Computed values

NbHfC (P3m1, No. 156)
functional: DFT-PBEsol
volume of the conventional unit cell (Z = 1): 44.12 Å³
volume per atom: 14.71 Å³

MnNiP (P4/nmm, No. 129)
functional: DFT (r2SCAN)
volume of the conventional unit cell: 73.32 Å³
number of formula units Z: 2
volume per atom: 12.22 Å³

C$_2$H$_{12}$N$_{12}$O$_4$ (C2/c, No. 15)
functional: rVV10
volume of the conventional unit cell: 1095 Å³
number of atoms in the cell: 120

Y$_2$ZrN (Immm, No. 71)
functional: r²SCAN+rVV10
volume of the conventional unit cell: 177.0 Å³
number of atoms in the cell: 8
volume per atom: 22.12 Å³

Sr$_2$Fe$_3$O$_3$Se$_2$ (Pbam, No. 55)
functional: DFT (r2SCAN)
volume of the conventional unit cell (Z = 2): 316.4 Å³

LuScIn$_4$S$_8$ (C2/m, No. 12)
functional: hybrid DFT (HSE06)
volume of the conventional unit cell (28 atoms): 671.7 Å³

cubic RuTe$_2$
functional: DFT-PBEsol
volume of the conventional unit cell (Z = 4): 262.8 Å³
volume per atom: 21.90 Å³

Ta$_3$Hf$_4$TiSi$_8$ (Pmm2, No. 25)
functional: DFT-PBE
volume of the conventional unit cell (Z = 1): 269.5 Å³

Cd$_2$Mg$_2$S$_3$Se (Pmm2, No. 25)
functional: PET-MAD-S 1.6+D3(BJ) (machine-learned potential)
volume of the conventional unit cell: 195.5 Å³
number of formula units Z: 1
volume per atom: 24.44 Å³

Au$_2$Ti$_4$N$_3$ (P$\bar{3}$m1, No. 164)
functional: DFT (r2SCAN)
volume of the conventional unit cell (9 atoms): 109.0 Å³
volume per atom: 12.11 Å³

Rb2LaYTe4 (P2/m)
functional: MS1
volume of the conventional unit cell (Z = 1): 321.9 Å³
volume per atom: 40.24 Å³

half-Heusler MgCuBi (F$\bar{4}$3m, No. 216)
functional: DFT-PBE
volume of the conventional unit cell: 266.8 Å³
number of formula units Z: 4

GaInO$_3$ (R$\bar{3}$, No. 148)
functional: DFT-PBEsol
volume of the conventional unit cell (hexagonal axes, Z = 6): 335.0 Å³

Re$_3$Tc (Pm$\bar{3}$m, No. 221)
functional: DFT (LDA)
volume of the conventional unit cell: 57.00 Å³
number of formula units Z: 1
volume per atom: 14.25 Å³

SrMn6O12 (C2/m)
functional: r²SCAN+U
volume of the conventional unit cell (Z = 4): 827.6 Å³

WPdNi$_4$ (F$\bar{4}$3m, No. 216)
functional: DFT (r2SCAN)
volume of the conventional unit cell: 282.3 Å³
number of formula units Z: 4